DFT results

We ran r²SCAN on CaF2 (space group Pnma) and found that its strongest infrared line is 205 cm-1, its strongest infrared line's intensity is 205 km/mol, its total infrared intensity is 850 km/mol and its highest polar longitudinal frequency is 511 cm-1. As measured, CaF2 (Fm-3m) has a zone-centre LO phonon of 479 cm⁻¹.